DFT results

When rhombohedral AlGa2In2N5 in R3m, No. 160 is calculated with r2SCAN+D3(BJ)+SOC, the unit cell volume (hexagonal axes) is 380.8 Å³ and the number of atoms in the cell is 30.
When tetragonal Cl4Cu2Zn in I-42m, No. 121 is calculated with PBEsol+D3, the volume of the unit cell is 278.4 Å³ and the number of formula units Z is 2.
We ran MACE-MPA-0 (machine-learned potential) on orthorhombic CHfSiSn in Pmm2, No. 25 and found that its volume of the unit cell is 150.1 Å³ and its number of atoms in the cell is 8.
When V2CrFe in Fm-3m is calculated with hybrid DFT (HSE06), the conventional cell volume is 185.5 Å³, the number of atoms in the cell is 16 and the volume per atom is 11.60 Å³.
We ran r2SCAN+rVV10 on trigonal Cl6Fr2Np in P-3m1, No. 164 and found that its conventional cell volume (9 atoms) is 293.8 Å³ and its volume per atom is 32.65 Å³.
When rhombohedral Al2AsP in R3m, No. 160 is calculated with DFT-PBEsol, the unit cell volume (hexagonal axes) is 260.5 Å³ and the number of formula units Z is 3.
We ran DFT (r2SCAN) on monoclinic N6TiZr5 in C2/m, No. 12 and found that its conventional cell volume (Z = 2) is 280.1 Å³.
We ran DFT (r2SCAN) on Ba2Sr(BO3)2 in C2/m and found that its volume of the conventional unit cell (22 atoms) is 323.6 Å³.
We ran r2SCAN+rVV10 on orthorhombic AsBe2InTe2 in Cmc21, No. 36 and found that its volume of the unit cell (Z = 4) is 576.7 Å³ and its volume per atom is 24.03 Å³.
When monoclinic CoFe2Mn in P2/m, No. 10 is calculated with PET-OMat-S (machine-learned potential), the cell volume V is 45.29 Å³ and the number of formula units Z is 1.
When hexagonal Na3Sb in P63/mmc is calculated with DFT-PBEsol, the unit-cell volume (8 atoms) is 229.8 Å³.
We ran SevenNet-l3i5 (machine-learned potential) on monoclinic Al3GaO12Zn6 in Pm, No. 6 and found that its cell volume is 243.6 Å³ and its number of formula units Z is 1.